Task: estimate the r2SCAN result for AlTaTi₂C₂ in P6₃/mmc.
Answer: energy above hull 0.0 meV/atom, cohesive energy 6.86 eV/atom, states at Fermi level 0.38 per eV per atom, unenhanced Sommerfeld coefficient 5.40 mJ/(mol K²), density 7.01 g/cm³ and formation energy with spin-orbit coupling -0.838 eV/atom

Task: estimate the r2SCAN result for Cr₂YB₆ in Immm.
Answer: energy above hull 33 meV/atom, cohesive energy 5.91 eV/atom, states at Fermi level 0.33 per eV per atom, unenhanced Sommerfeld coefficient 7.02 mJ/(mol K²) and density 5.17 g/cm³

Q: What does PBEsol+DMFT give for MAX-phase GaMo₂C (under biaxial strain of +1% in the (0001) plane)?
A: The electronic heat capacity coefficient γ is 5.904 mJ/(mol K²).

Task: estimate the r2SCAN+U result for GeVO₄ in Cmmm.
Answer: vibrational entropy (50 K) 1.8 J/(mol K), vibrational entropy (100 K) 12.6 J/(mol K), vibrational entropy (200 K) 48.0 J/(mol K), vibrational entropy (298 K) 84.6 J/(mol K), vibrational entropy (600 K) 169.8 J/(mol K) and vibrational entropy (1000 K) 241.8 J/(mol K)

Q: What does r2SCAN give for Ta₃TiCa₃N₈ in R3̄m?
A: The energy above hull is 41 meV/atom, the cohesive energy is 6.33 eV/atom, the states at Fermi level is 0.15 per eV per atom, the unenhanced Sommerfeld coefficient is 5.4 mJ/(mol K²), the density is 7.31 g/cm³ and the formation energy with spin-orbit coupling is -1.457 eV/atom.

Q: What does a learned potential, harmonic, at constant volume, without any electrons' part, on a structure that the potential relaxed and DFT didn't give for TiHfNi₂Sm₄O₁₂ in P2₁/m?
A: The harmonic heat capacity at 298 K by a learned potential is 400 J/(mol K).

Q: What does r2SCAN give for ordered W₀.₇₅Mo₀.₂₅ in Fm3̄m?
A: The isochoric heat capacity (50 K) is 5.3 J/(mol K), the isochoric heat capacity (100 K) is 15.2 J/(mol K), the isochoric heat capacity (200 K) is 21.8 J/(mol K), the isochoric heat capacity (298 K) is 23.4 J/(mol K), the isochoric heat capacity (600 K) is 24.6 J/(mol K) and the isochoric heat capacity (1000 K) is 24.8 J/(mol K).

Q: What does PBEsol+DMFT give for Ta₃V₂TiGe₃ in Amm2 (strained +4.5% in shear between [001] and [100])?
A: The electronic heat capacity coefficient γ is 40.095 mJ/(mol K²).

Q: What does r2SCAN give for MgZrRhCu in F-43m?
A: The energy above hull is 74 meV/atom, the cohesive energy is 4.63 eV/atom, the states at Fermi level is 0.70 per eV per atom, the unenhanced Sommerfeld coefficient is 6.60 mJ/(mol K²) and the density is 7.20 g/cm³.

Q: What does r2SCAN give for BaSr2Ca6 in P-6m2?
A: The energy above hull is 56 meV/atom, the cohesive energy is 1.96 eV/atom, the states at Fermi level is 0.73 per eV per atom, the unenhanced Sommerfeld coefficient is 15.57 mJ/(mol K²) and the density is 2.09 g/cm³.

Task: estimate the r2SCAN result for V₄GeC₂ in Cmcm.
Answer: energy above hull 35 meV/atom, cohesive energy 5.95 eV/atom, states at Fermi level 0.59 per eV per atom, unenhanced Sommerfeld coefficient 9.73 mJ/(mol K²) and density 6.39 g/cm³

Q: What does PBEsol+DMFT at 600 K with a fixed double counting give for Pd₈Mg in I4/mmm?
A: The magnetic ions' share of the states at the poorer edge of the gap by DMFT, taken as 0 if there is no gap or a wide band sets it is 0.00 % and the electronic heat capacity coefficient by DMFT is 27.45 mJ/(mol K²).